Computed values

Crystal	Space group	Method	Result
Ti3Rh2Ga3	P-62m	r2SCAN	mean Ti Bader volume 10.1 Å^3; mean Rh Bader volume 19.9 Å^3; mean Ga Bader volume 18.1 Å^3
La4PdAu	#124	r2SCAN	mean La Bader volume 30.4 Å^3; mean Pd Bader volume 28.7 Å^3; mean Au Bader volume 31.4 Å^3